Computed values

formula & symmetry & case & theory & remark & pairwise interaction energy ΔE$_{int}$ (positive = repulsive) [eV] \\
\hline
CoZn$_5$Hf$_6$N$_2$ & R-3m, No. 166 & far pair & HSE06 hybrid DFT & doubtful: it includes the strain energy of another functional's geometry & -0.158 \\
Au$_2$Al$_{10}$Mn & P1, No. 1 & close pair & DFT-LDA & doubtful: it includes the strain energy of another functional's geometry & 0.357 \\
Ag$_5$ScO$_9$ & P1, No. 1 & middle pair & optB88-vdW & doubtful: it includes the strain energy of another functional's geometry & -0.054 \\